First-principles data

When holes in Ca2Sb2O7 in Imma is calculated with HSE06 + SOC, the S (600 K, doping 1e+18 cm⁻³) is 758 uV/K, the S (600 K, doping 1e+19 cm⁻³) is 559 uV/K, the S (600 K, doping 1e+20 cm⁻³) is 362 uV/K and the S (600 K, doping 1e+21 cm⁻³) is 172 uV/K.
We ran HSE06 + SOC on electron transport in CaSnSiO5 in C2/c, no. 15 and found that its S (600 K, doping 1e+18 cm⁻³) is -475 uV/K, its S (600 K, doping 1e+19 cm⁻³) is -280 uV/K and its S (600 K, doping 1e+20 cm⁻³) is -111 uV/K.
We ran r2SCAN + SOC on electrons in Cu2CdSiS4 in I-42m and found that its S (600 K, doping 1e+18 cm⁻³) is -393 uV/K, its S (600 K, doping 1e+19 cm⁻³) is -205 uV/K and its S (600 K, doping 1e+20 cm⁻³) is -70 uV/K.
When p-type conduction in ZnGa2Te3S in P1, no. 1 is calculated with HSE06 + SOC, the S (600 K, doping 1e+18 cm⁻³) is 551 uV/K, the S (600 K, doping 1e+19 cm⁻³) is 357 uV/K, the S (600 K, doping 1e+20 cm⁻³) is 193 uV/K and the S (600 K, doping 1e+21 cm⁻³) is 95 uV/K.
We ran r2SCAN + SOC on p-type conduction in MgGaAlS4 in I-4, no. 82 and found that its S (600 K, doping 1e+18 cm⁻³) is 843 uV/K, its S (600 K, doping 1e+19 cm⁻³) is 645 uV/K, its S (600 K, doping 1e+20 cm⁻³) is 446 uV/K and its S (600 K, doping 1e+21 cm⁻³) is 247 uV/K.
When electron transport in NaMg(SO4)F·2H2O in P21/m, no. 11 is calculated with r2SCAN + SOC, the S (600 K, doping 1e+18 cm⁻³) is -500 uV/K, the S (600 K, doping 1e+19 cm⁻³) is -305 uV/K and the S (600 K, doping 1e+20 cm⁻³) is -129 uV/K.
We ran r2SCAN + SOC on p-type conduction in hexagonal InGaO3 and found that its S (600 K, doping 1e+18 cm⁻³) is 844 uV/K, its S (600 K, doping 1e+19 cm⁻³) is 646 uV/K, its S (600 K, doping 1e+20 cm⁻³) is 448 uV/K and its S (600 K, doping 1e+21 cm⁻³) is 254 uV/K.
We ran r2SCAN + SOC on p-type conduction in AgBiMo2O8 in I-4m2, no. 119 and found that its S (600 K, doping 1e+18 cm⁻³) is 748 uV/K, its S (600 K, doping 1e+19 cm⁻³) is 549 uV/K, its S (600 K, doping 1e+20 cm⁻³) is 351 uV/K and its S (600 K, doping 1e+21 cm⁻³) is 152 uV/K.
We ran HSE06 on p-type conduction in NdSF in P4/nmm, no. 129 and found that its S (600 K, doping 1e+18 cm⁻³) is 656 uV/K, its S (600 K, doping 1e+19 cm⁻³) is 458 uV/K, its S (600 K, doping 1e+20 cm⁻³) is 263 uV/K and its S (600 K, doping 1e+21 cm⁻³) is 102 uV/K.
We ran HSE06 + SOC on electrons in stannite Cu2HgGeS4 in I-42m and found that its S (600 K, doping 1e+18 cm⁻³) is -348 uV/K, its S (600 K, doping 1e+19 cm⁻³) is -167 uV/K and its S (600 K, doping 1e+20 cm⁻³) is -61 uV/K.
When electron transport in CuHg2AlS4 in I-4, no. 82 is calculated with r2SCAN + SOC (remark: The undoped crystal's own electrons and holes change the coefficient by 10 μV/K or more up to 10¹⁸ per cm³ at 600 K and up to 10¹⁹ at 900 K, and the second set's often at heavier doping and lower temperature too. Those values hang on the gap, and on giving electrons and holes the same relaxation time. r2SCAN usually makes a gap too narrow. HSE06 gives these bands a gap of 1.33 eV), the S (600 K, doping 1e+18 cm⁻³) is -305 uV/K, the S (600 K, doping 1e+19 cm⁻³) is -147 uV/K and the S (600 K, doping 1e+20 cm⁻³) is -53 uV/K.
When electrons in MgC2S2O6F6 in R-3 is calculated with r2SCAN + SOC, the S (600 K, doping 1e+18 cm⁻³) is -598 uV/K, the S (600 K, doping 1e+19 cm⁻³) is -400 uV/K, the S (600 K, doping 1e+20 cm⁻³) is -205 uV/K and the S (600 K, doping 1e+21 cm⁻³) is -55 uV/K.
We ran HSE06 + SOC on electron transport in Y3NTe3 in P21/c, no. 14 and found that its S (600 K, doping 1e+18 cm⁻³) is -646 uV/K, its S (600 K, doping 1e+19 cm⁻³) is -448 uV/K, its S (600 K, doping 1e+20 cm⁻³) is -256 uV/K and its S (600 K, doping 1e+21 cm⁻³) is -90 uV/K.
When electron transport in BaMgSi in P4/nmm, no. 129 is calculated with r2SCAN + SOC (remark: The undoped crystal's own electrons and holes change the coefficient by 10 μV/K or more up to 10²⁰ per cm³ at 300 K, up to 10²⁰ at 600 K and up to 10²⁰ at 900 K, and the second set's often at heavier doping and lower temperature too. Those values, of which some even have their sign reversed, hang on the overlap, and on giving electrons and holes the same relaxation time. r2SCAN can close a real gap. HSE06 gives these bands no gap), the S (600 K, doping 1e+18 cm⁻³) is 18 uV/K, the S (600 K, doping 1e+19 cm⁻³) is 18 uV/K, the S (600 K, doping 1e+20 cm⁻³) is 12 uV/K and the S (600 K, doping 1e+21 cm⁻³) is -36 uV/K.
We ran HSE06 + SOC on p-type conduction in BYNO in I4/m, no. 87 and found that its S (600 K, doping 1e+18 cm⁻³) is 827 uV/K, its S (600 K, doping 1e+19 cm⁻³) is 629 uV/K, its S (600 K, doping 1e+20 cm⁻³) is 431 uV/K and its S (600 K, doping 1e+21 cm⁻³) is 233 uV/K.
When p-type conduction in rocksalt zirconium monocarbide in Fm-3m, no. 225 is calculated with r2SCAN + SOC (remark: The undoped crystal's own electrons and holes change the coefficient by 10 μV/K or more up to 10²¹ per cm³ at 300 K, up to 10²¹ at 600 K and up to 10²¹ at 900 K, and the second set's often at heavier doping and lower temperature too. Those values, of which some even have their sign reversed, hang on the overlap, and on giving electrons and holes the same relaxation time. r2SCAN can close a real gap. HSE06 gives these bands no gap), the S (600 K, doping 1e+18 cm⁻³) is -14 uV/K, the S (600 K, doping 1e+19 cm⁻³) is -14 uV/K, the S (600 K, doping 1e+20 cm⁻³) is -13 uV/K and the S (600 K, doping 1e+21 cm⁻³) is 2 uV/K.